DFT results

The neutral Hf vacancy (V(Hf)) (8-fold site) in Hf5Si4 in P-31m, trigonal (54-site supercell) was studied in hybrid DFT (HSE06), where its N(E) within ~0.4 eV of E_F equals 0.357 states/eV per atom. Au(111) on an YAlO3(001) substrate was studied in r²SCAN+rVV10, where its interlayer distance at the interface equals 2.24 Å. Within DFT (r2SCAN), Li4ZnN2 in R-3m, rhombohedral is found to have a ρ_calc of 2.81 g/cm3, a formation energy with respect to competing phases of -60 meV atom⁻¹ and an atomization energy per atom of 2.96 eV per atom. Within r²SCAN + spin-orbit coupling, In3AsTeSe2 in Cm (remark: The undoped crystal's own electrons and holes change the coefficient by 10 μV/K or more up to 10¹⁹ per cm³ at 900 K, and the second set's often at heavier doping and lower temperature too. Those values hang on the gap, and on giving electrons and holes the same relaxation time. r2SCAN usually makes a gap too narrow. HSE06 gives these bands a gap of 1.10 eV) is found to have an undoped electrical conductivity over relaxation time at 600 K of 0.0055 ×10¹⁸ per Ω m s and an undoped electrical conductivity over relaxation time at 900 K of 0.092 ×10¹⁸ per Ω m s. Within hybrid DFT (HSE06), V(Y)-mediated Sn(Y) diffusion in rhombohedral yttrium oxide fluoride in R-3m, rhombohedral (charge state -2) is found to have a ΔE_m for migration in the (0 0 1) plane of 3.08 eV and an energy at the top of the highest solute-atom jump of 1.90 eV. Within r²SCAN+rVV10, TaNiS5 in Cmcm, orthorhombic (at T = 300 K) is found to have a phonon frequency at 50% of cumulative κ_lat (grain size 100 nm) of 82 cm-1 and a phonon frequency at 90% of cumulative κ_lat (grain size 100 nm) of 189 cm-1. Within DFT (r2SCAN), TiNb2P in Cmcm, orthorhombic is found to have a mean Bader effective charge Q_B of Ti of 1.13 e, a mean Bader effective charge Q_B of Nb of 0.32 e and a mean Bader effective charge Q_B of P of -1.78 e. Within DFT (r2SCAN), ScHf2TaC4 in R-3m, rhombohedral is found to have a V/N of 12.1 Å³ per atom. Within r²SCAN+rVV10, a-Zr–Ti–Hf–Y–O (12.3 at.% Zr, 9.2 at.% Ti, 7.5 at.% Hf, 5.1 at.% Y and 65.8 at.% O) (remark: a learned potential made the glass; this method failed its lab check; its conductivities tend to be low) is found to have an Allen-Feldman thermal conductivity at 100 K of 0.442 W/(m·K), an Allen-Feldman thermal conductivity at 150 K of 0.635 W/(m·K), an Allen-Feldman thermal conductivity at 200 K of 0.776 W/(m·K), an Allen-Feldman thermal conductivity at 250 K of 0.877 W/(m·K), an Allen-Feldman thermal conductivity at 400 K of 1.04 W/(m·K) and an Allen-Feldman thermal conductivity at 500 K of 1.09 W/(m·K). Within DFT (r2SCAN), Zr2PdZn3 in Fmmm, orthorhombic is found to have a mean atoms-in-molecules (AIM) basin volume for Zr of 15.2 Å³, a mean atoms-in-molecules (AIM) basin volume for Pd of 20.8 Å³ and a mean atoms-in-molecules (AIM) basin volume for Zn of 16.3 Å³. Hf4CuAlN2 in P-6m2 was studied in DFT (r2SCAN), where its resistivity–mean free path product along the worst axis equals 58.5 ×10⁻¹⁶ Ω m². The La vacancy (V(La)) in La3CuSnSe7 in P6_3, hexagonal was studied in r²SCAN+rVV10 with HSE06 band edges, where its spectral width of the emission at T = 300 K (e⁻ capture, initial q = -2) equals 0.28 eV.